Computed values

potassium iron telluride K4FeTe3 [Cc] by r2SCAN meta-GGA → unit cell volume 1280 Å³, number of formula units Z 4
Sn2Mo2S5Se3 [Cm] by r2SCAN+D3(BJ)-ATM → unit cell volume 534.9 Å³, number of formula units Z 2, volume per atom 22.29 Å³
niobium beryllium silicide NbBeSi [P63/mmc] by r2SCAN meta-GGA → unit cell volume (Z = 2) 77.40 Å³
Mo-Al compound MoAl2 [Fm-3m] by AM05 (remark: doubtful) → unit cell volume 217.9 Å³, number of atoms in the cell 12
U2TiTaN6 [C2/m] by r2SCAN meta-GGA → unit cell volume 231.8 Å³, number of atoms in the cell 20
Bi6O8Se [R-3] by MACE-MPA-0 (machine-learned potential) → unit cell volume (hexagonal axes) 866.3 Å³, number of atoms in the cell 45
InGa2BAs4 [Pm] by MACE-MPA-0 (machine-learned potential) → unit cell volume (8 atoms) 181.2 Å³
Ca-Pt-In compound Ca8Pt2In [C2/m] by r2SCAN meta-GGA → unit cell volume 678.9 Å³, number of atoms in the cell 22